First-principles data

1. SrLu2S4 (space group Pnma, #62): r2SCAN density of states effective mass for electrons 0.55 mₑ, effective density of states for electrons at room temperature 1e+19 cm⁻³, energy separation to the next conduction band 0.34 eV, mh* 0.87 mₑ, hole density-of-states effective mass 1.3 mₑ, effective DOS Nv (T = 300 K) 3.9e+19 cm⁻³
2. K2Pd(SCN)4 (space group P21/c, #14): r2SCAN density of states effective mass for electrons 10 mₑ, effective density of states for electrons at room temperature 8.4e+20 cm⁻³, energy separation to the next conduction band 0.00 eV, mh* 17 mₑ, hole density-of-states effective mass 13 mₑ, effective DOS Nv (T = 300 K) 1.2e+21 cm⁻³
3. Sr2ScNbO6 (space group P21/c, #14): r2SCAN density of states effective mass for electrons 1.4 mₑ, effective density of states for electrons at room temperature 4e+19 cm⁻³, energy separation to the next conduction band 0.00 eV, mh* 3.7 mₑ, hole density-of-states effective mass 10 mₑ, effective DOS Nv (T = 300 K) 7.9e+20 cm⁻³
4. CdFe(SO4)2 (space group C2/m): r2SCAN+U density of states effective mass for electrons 0.55 mₑ, effective density of states for electrons at room temperature 1e+19 cm⁻³, gap to the next-higher conduction band in the same spin channel 0.51 eV, hole density-of-states effective mass 24 mₑ, effective DOS Nv (T = 300 K) 2.9e+21 cm⁻³, spacing between the uppermost valence band and the next one of like spin 0.98 eV
5. Sr3Te2S (space group I4/mmm): r2SCAN+rVV10 density of states effective mass for electrons 0.54 mₑ, effective density of states for electrons at room temperature 1e+19 cm⁻³, energy separation to the next conduction band 0.52 eV, mh* 0.59 mₑ, hole density-of-states effective mass 1.0 mₑ, effective DOS Nv (T = 300 K) 2.7e+19 cm⁻³
6. NaRuO(AsO4) (space group C2/c): r2SCAN density of states effective mass for electrons 1.3 mₑ, effective density of states for electrons at room temperature 3.7e+19 cm⁻³, gap to the next-higher conduction band in the same spin channel 0.06 eV, mh* 7.0 mₑ, hole density-of-states effective mass 11 mₑ, effective DOS Nv (T = 300 K) 8.9e+20 cm⁻³
7. KPuO2(AsO4) (space group P-1): r2SCAN density of states effective mass for electrons 8.6 mₑ, effective density of states for electrons at room temperature 6.3e+20 cm⁻³, gap to the next-higher conduction band in the same spin channel 0.00 eV, ΔE from CBM to opposite-spin CBM 0.35 eV, mh* 12 mₑ, hole density-of-states effective mass 9.3 mₑ
8. RbPbLaBr6 (space group P-31c, #163): r2SCAN+rVV10 density of states effective mass for electrons 33 mₑ, effective density of states for electrons at room temperature 4.8e+21 cm⁻³, energy separation to the next conduction band 0.00 eV, mh* 11 mₑ, hole density-of-states effective mass 15 mₑ, effective DOS Nv (T = 300 K) 1.4e+21 cm⁻³
9. MnSn2Br6 (space group C2/m, #12): r2SCAN+U+rVV10 density of states effective mass for electrons 0.76 mₑ, effective density of states for electrons at room temperature 1.7e+19 cm⁻³, gap to the next-higher conduction band in the same spin channel 0.33 eV, mh* 1.9 mₑ, hole density-of-states effective mass 3.3 mₑ, effective DOS Nv (T = 300 K) 1.5e+20 cm⁻³
10. Cs2PuI4Br2 (space group C2/m): r2SCAN+rVV10 density of states effective mass for electrons 10 mₑ, effective density of states for electrons at room temperature 8e+20 cm⁻³, gap to the next-higher conduction band in the same spin channel 0.10 eV, mh* 2.6 mₑ, hole density-of-states effective mass 6.7 mₑ, effective DOS Nv (T = 300 K) 4.3e+20 cm⁻³
11. pyrochlore Gd2Mn2O7: r2SCAN+U density of states effective mass for electrons 0.87 mₑ, effective density of states for electrons at room temperature 2e+19 cm⁻³, gap to the next-higher conduction band in the same spin channel 0.00 eV, ΔE from CBM to opposite-spin CBM 1.50 eV, mh* 1.8 mₑ, hole density-of-states effective mass 3.3 mₑ
12. CdPdF6 (space group R-3, #148): r2SCAN density of states effective mass for electrons 9.5 mₑ, effective density of states for electrons at room temperature 7.3e+20 cm⁻³, energy separation to the next conduction band 0.24 eV, mh* 4.0 mₑ, hole density-of-states effective mass 8.8 mₑ, effective DOS Nv (T = 300 K) 6.5e+20 cm⁻³
13. CaSe2 (space group Pa-3): r2SCAN+rVV10 density of states effective mass for electrons 7.9 mₑ, effective density of states for electrons at room temperature 5.6e+20 cm⁻³, energy separation to the next conduction band 0.00 eV, mh* 1.2 mₑ, hole density-of-states effective mass 6.9 mₑ, effective DOS Nv (T = 300 K) 4.6e+20 cm⁻³
14. Ni2GaO2(BO3) (space group Pbam, #55): r2SCAN+U density of states effective mass for electrons 8.2 mₑ, effective density of states for electrons at room temperature 5.9e+20 cm⁻³, gap to the next-higher conduction band in the same spin channel 0.02 eV, mh* 3.0 mₑ, hole density-of-states effective mass 4.4 mₑ, effective DOS Nv (T = 300 K) 2.3e+20 cm⁻³
15. CuCdF4 (space group I4/mcm, #140): r2SCAN density of states effective mass for electrons 33 mₑ, effective density of states for electrons at room temperature 4.8e+21 cm⁻³, gap to the next-higher conduction band in the same spin channel 0.00 eV, mh* 37 mₑ, hole density-of-states effective mass 18 mₑ, effective DOS Nv (T = 300 K) 1.9e+21 cm⁻³
16. Ba2ZnNpS5 (space group Cmc21, #36): r2SCAN+rVV10 density of states effective mass for electrons 13 mₑ, effective density of states for electrons at room temperature 1.2e+21 cm⁻³, gap to the next-higher conduction band in the same spin channel 0.00 eV, mh* 3.4 mₑ, hole density-of-states effective mass 2.7 mₑ, effective DOS Nv (T = 300 K) 1.1e+20 cm⁻³